Calculated properties

Task: estimate the r2SCAN with HSE06 band edges result for interstitial Ge in Bi2GeO5 in Cmc21 (in the growth that favours it most) (remark: further charges may be stable).
Answer: formation energy with Fermi level in mid gap 1.92 eV

Task: estimate the r2SCAN+rVV10 with HSE06 band edges result for the V_Be defect in SiS2-type beryllium iodide (reservoirs: phases into which the host would decompose).
Answer: formation energy with Fermi level in mid gap 1.99 eV

Q: What does r2SCAN with HSE06 band edges give for F on Se's site in BiIrSe in P213 (in the growth that favours it most) (remark: further charges may be stable)?
A: The formation energy with Fermi level in mid gap is 2.26 eV.

Q: What does r2SCAN with HSE06 band edges give for Li on Be's site in BeSiP2 in I-42d (in the growth that favours it most)?
A: The formation energy with Fermi level in mid gap is 1.00 eV.

Q: What does r2SCAN with HSE06 band edges give for the N_O defect in langasite-type La3Ga5SnO14 (Wyckoff position 6g (0.08, 0.23, 0.76), chemical potential limit giving the lowest defect formation energy) (remark: By its imaginary polar vibration the perfect crystal would distort at 0 K, and these numbers are for the undistorted form)?
A: The formation energy with Fermi level in mid gap is 2.55 eV.

Task: estimate the r2SCAN+rVV10 with HSE06 band edges result for the Ca_Bi defect in Ca2Bi2Se5 in P-3m1, trigonal (at the chemical potential limit most favorable to the defect).
Answer: formation energy with Fermi level in mid gap 0.09 eV

Task: estimate the r2SCAN+rVV10 with HSE06 band edges result for Al on Ti's site in Li3TlTiS4 in P-43m (in the growth that favours it most) (remark: further charges may be stable).
Answer: formation energy with Fermi level in mid gap 0.28 eV

Q: What does r2SCAN+rVV10 with HSE06 band edges give for the V_Hg defect in ordered Hg0.25Cd0.75Se in Pmn21, orthorhombic (at the chemical potential limit most favorable to the defect) (remark: further charges may be stable)?
A: The formation energy with Fermi level in mid gap is 1.73 eV.

Task: estimate the r2SCAN+rVV10 with HSE06 band edges result for Re on W's site in W7MoSe16 in P-6m2 (site 3k at 0.83 0.17 0.5, in the growth that favours it most).
Answer: formation energy with Fermi level in mid gap 0.77 eV

Task: estimate the r2SCAN+rVV10 with HSE06 band edges result for the Tm_Ba defect in Ba3Al3As5 in R-3c, rhombohedral (Wyckoff position 6a at (0, 0, 0.25), chemical potentials most favourable to the defect).
Answer: formation energy with Fermi level in mid gap 1.34 eV

Task: estimate the r2SCAN+rVV10 with HSE06 band edges result for the Cu_i defect in SrCuSb in P63/mmc, hexagonal (at the chemical potential limit most favorable to the defect).
Answer: formation energy with Fermi level in mid gap 2.15 eV

Task: estimate the r2SCAN+rVV10 with HSE06 band edges result for La on Ca's site in Ca8AsP3I4 in R-3m (site 6c at 0 0 0.27, in the growth that favours it most) (remark: further charges may be stable).
Answer: formation energy with Fermi level in mid gap -0.31 eV

Task: estimate the r2SCAN with HSE06 band edges result for the V_Ba defect in barium indium tantalate (Ba2InTaO6) in Fm-3m, cubic (at the chemical potential limit most favorable to the defect) (remark: further charges may be stable).
Answer: formation energy with Fermi level in mid gap -0.34 eV

Task: estimate the r2SCAN+rVV10 with HSE06 band edges result for the H_i defect in ordered Mg0.5Zn0.5Te0.5Se0.5 in R3m, rhombohedral (at the chemical potential limit most favorable to the defect).
Answer: formation energy with Fermi level in mid gap 1.72 eV

Q: What does r2SCAN+rVV10 with HSE06 band edges give for interstitial H in Rb2TbScTe4 in P2/m (in the growth that favours it most) (remark: further charges may be stable)?
A: The formation energy with Fermi level in mid gap is 1.83 eV.

Task: estimate the r2SCAN with HSE06 band edges result for the V_P defect in Ca4GeP4 in P42/nmc, tetragonal (at the chemical potential limit most favorable to the defect) (remark: further charges may be stable).
Answer: formation energy with Fermi level in mid gap 0.51 eV

Task: estimate the r2SCAN with HSE06 band edges result for the Ti_Si defect in TiSi2O6 in C2/c, monoclinic (at the chemical potential limit most favorable to the defect).
Answer: formation energy with Fermi level in mid gap 0.87 eV

Q: What does r2SCAN+rVV10 with HSE06 band edges give for Ge on Si's site in GeSiS3 in P21/c (in the growth that favours it most)?
A: The formation energy with Fermi level in mid gap is 0.03 eV.

Task: estimate the r2SCAN+rVV10 with HSE06 band edges result for C vacancy in C7H10N2 in P21/c (site 4e at 0.24 0.66 0.52, in equilibrium with the phases into which the crystal would decompose) (remark: further charges may be stable; From another starting structure this defect rearranged the whole cell, so a lower form exists, its energies are upper limits, and its levels may be wrong).
Answer: formation energy with Fermi level in mid gap 0.70 eV

Q: What does r2SCAN with HSE06 band edges give for In on Zn's site in 10H-ZnS in P63mc (site 2b at 1/3 2/3 0.1, in the growth that favours it most) (remark: further charges may be stable)?
A: The formation energy with Fermi level in mid gap is 0.15 eV.

Q: What does r2SCAN+rVV10 with HSE06 band edges give for the La_Ba defect in ordered BaSe0.8S0.2 in Immm, orthorhombic (4i site, fractional coordinates 0, 0, 0.4, growth regime where this defect forms most readily)?
A: The formation energy with Fermi level in mid gap is -0.86 eV.

Task: estimate the r2SCAN+rVV10 with HSE06 band edges result for O vacancy in C3H3InO6 in P63 (site 6c at 0.15 0.54 0.93, in equilibrium with the phases into which the crystal would decompose) (remark: further charges may be stable).
Answer: formation energy with Fermi level in mid gap 2.28 eV

Q: What does r2SCAN with HSE06 band edges give for the Sr_Ti defect in Sr2TiO(PO4)2 in Cc, monoclinic (at the chemical potential limit most favorable to the defect)?
A: The formation energy with Fermi level in mid gap is 3.12 eV.

Q: What does r2SCAN with HSE06 band edges give for the V_Sb defect in half-Heusler ScPtSb (at the chemical potential limit most favorable to the defect) (remark: further charges may be stable)?
A: The formation energy with Fermi level in mid gap is 3.09 eV.

Q: What does r2SCAN with HSE06 band edges give for Co on Cd's site in Cd5OS4 in I-4m2 (site 4e at 0 0 0.22, in the growth that favours it most) (remark: further charges may be stable)?
A: The formation energy with Fermi level in mid gap is 0.37 eV.

Task: estimate the r2SCAN+rVV10 with HSE06 band edges result for the Cu_La defect in La3CuSiSe7 in P63, hexagonal (at the chemical potential limit most favorable to the defect).
Answer: formation energy with Fermi level in mid gap 1.09 eV

Q: What does r2SCAN with HSE06 band edges give for O on P's site in Be2GeSiP4 in I-4 (in the growth that favours it most)?
A: The formation energy with Fermi level in mid gap is 3.20 eV.

Task: estimate the r2SCAN+rVV10 with HSE06 band edges result for the Sr_Ag defect in CaAcAgTe3 in P21/m, monoclinic (at the chemical potential limit most favorable to the defect).
Answer: formation energy with Fermi level in mid gap 2.31 eV

Q: What does r2SCAN with HSE06 band edges give for the Ca_Y defect in yttrium thiophosphate (YPS4) in I41/acd, tetragonal (Wyckoff position 8a at (0, 0.25, 0.38), chemical potentials most favourable to the defect)?
A: The formation energy with Fermi level in mid gap is -0.06 eV.

Task: estimate the r2SCAN with HSE06 band edges result for the Hf_Y defect in yttrium carbodiimide (Y2(CN2)3) in C2/m, monoclinic (reservoirs: phases into which the host would decompose) (remark: further charges may be stable).
Answer: formation energy with Fermi level in mid gap 1.44 eV

Q: What does r2SCAN with HSE06 band edges give for the V_C defect in Al2CS in P-4m2, tetragonal (at the chemical potential limit most favorable to the defect) (remark: further charges may be stable)?
A: The formation energy with Fermi level in mid gap is 0.61 eV.

Q: What does r2SCAN with HSE06 band edges give for the Ca_Ti defect in anatase (titania) (at the chemical potential limit most favorable to the defect) (remark: further charges may be stable)?
A: The formation energy with Fermi level in mid gap is 3.21 eV.